DFT results

Formula & Symmetry & System & Theory & Remark & Result \\
\hline
Ca$_{2}$MgO$_{3}$ & P$\bar{3}$m1, No. 164 & - & r²SCAN & - & bulk modulus B$_{0}$ 129 GPa \\
MgCuF6 & C2/m & - & PBEsol+DMFT & - & largest paramagnetic-state d-shell local moment at long times 0.677 μB; maximum short-time (τ = 0) d-shell moment 1.275 μB; mass enhancement factor 2.113 \\
melt-quenched amorphous B$_{29}$Co$_{71}$ & - & - & r²SCAN & a learned potential made the glass & density 8.129 g/cm3; mean coordination number (MCN) 11.945; average bond distance 2.353 angstrom; formation energy relative to the pure elements -0.004 eV per atom \\
FeLiO$_{4}$Si & Pc, No. 7 & - & r²SCAN+U and HSE06 & signs depend on the cell's orientation & piezoelectric modulus d$_{31}$ 1.0 pC/N; piezoelectric modulus d$_{32}$ -0.8 pC/N; piezoelectric modulus d$_{33}$ 0.1 pC/N; piezoelectric modulus d$_{35}$ 4.2 pC/N \\
Hf$_{3}$Rh$_{5}$ & Pbam, No. 55 & - & HSE06 & - & electronic density of states near the Fermi level (within about 0.4 eV) 0.317 states/eV per atom; Voigt–Reuss–Hill shear modulus 72.48 GPa; Hill-averaged Young's modulus 194.9 GPa; ν$_{H}$ 0.344; longitudinal wave velocity of the polycrystalline aggregate 4.747 km s⁻¹; transverse wave speed c$_{T}$ in a polycrystalline solid 2.312 km s⁻¹ \\
BaCaGa4O8 & P-31m & - & r²SCAN & - & effective hole mass parallel to the ab plane 3.9 m_e; m$_{h}$* along c 33 m_e \\
Cl$_{10}$CoW$_{2}$ & Cc, No. 9 & - & r²SCAN+U+rVV10 and HSE06 & signs depend on the cell's orientation & piezoelectric modulus d$_{11}$ -0.3 pC/N; piezoelectric modulus d$_{12}$ -0.1 pC/N; piezoelectric modulus d$_{13}$ 0.0 pC/N; piezoelectric modulus d$_{15}$ 0.1 pC/N; piezoelectric modulus d$_{24}$ 0.3 pC/N; piezoelectric modulus d$_{26}$ -0.5 pC/N \\
BaS$_{3}$ & P$\bar{4}$2$_{1}$m, No. 113 & (100) facet & HSE06, as a correction to r²SCAN & - & surface IP (HSE06) 5.92 eV; surface EA (HSE06) 3.43 eV \\
As$_{4}$Cu$_{4}$Sr$_{3}$ & P$\bar{3}$m1, No. 164 & neutral arsenic vacancy (V$_\text{As}$) (3-fold site), 33-atom supercell, referenced to the pure elements & SOGGA & doubtful: it includes the strain energy of another functional's geometry & energy of formation 3.56 eV \\
glassy O$_{0.6667}$Zr$_{0.3333}$ & - & phosphorus dopant on an oxygen site (P$_\text{O}$) & HSE06 & this method missed its lab check; a learned potential made the glass & σ of the vertical level E − E$_{V}$ over sites, q = 0 → +1 0.75 eV; σ of the vertical level E − E$_{V}$ over sites, q = 0 → -1 0.49 eV; σ of the vertical level E − E$_{V}$ over sites, q = -1 → 0 0.24 eV \\
AlIn$_{7}$Sb$_{8}$ & F$\bar{4}$3m, No. 216 & - & r²SCAN & - & (∂E$_{g}$/∂T)_V at 300 K -0.19 meV/K; fixed-lattice el-ph contribution to ΔE$_{g}$(ZPR) -18 meV; explicit electron-phonon contribution to the E$_{g}$ shift at 300 K (zero-point plus thermal) -63 meV \\
BaLaNO & R3m, No. 160 & ε$_{biax}$ = +1.5% in the (10$\bar{1}$0) plane, all other strains zero & MACE-MPA-0 (machine-learned potential) & - & E$_{strained}$ − E$_{unstrained}$ 5.307 meV/atom; average in-plane normal stress (+ tensile, − compressive) 2.648 GPa \\
AlB$_{5}$N$_{4}$P$_{2}$ & R3, No. 146 & ε$_{biax}$ = +1% in the (0001) plane & PBE0 & - & calculated min. direct gap 4.220 eV \\
CaF$_{6}$U & Fm$\bar{3}$m, No. 225 & - & r²SCAN+U & - & energy above hull (E$_{hull}$) 103 meV/atom; density 3.71 g/cm3 \\
OZn & - & interstitial vanadium diffusion, q = +2, unpaired electrons: 3 & RPA+ on HSE06's orbitals & In r2SCAN a form with the displaced host atom further from the guest, or the host further rearranged, lies up to 0.2 eV below the lowest compact form; At the lowest form or the saddle a carrier is only weakly bound, and spreads over much of the supercell; In earlier runs, with structures that HSE06 relaxed itself, its barrier was 1.11 eV, so r2SCAN's may not suit this or the later methods; HSE06's gap at that k-point is only 0.49 eV in one structure, and the RPA is unsure at small gaps; HSE06's own value at that k-point differs by 0.69 eV from that with the cell's usual sampling, so the defect's levels disperse or its state differs; The program warned of gap_may_close; this method missed its lab check & hopping barrier within the (0 0 1) plane 0.78 eV \\
Ag2PbBr4 & C2/m & - & GGA-PBEsol & - & lowest zone-centre optic mode frequency (negative when imaginary) 12.05 cm^-1; direction-averaged optical dielectric constant 4.964; direction-averaged n(0) 2.228 \\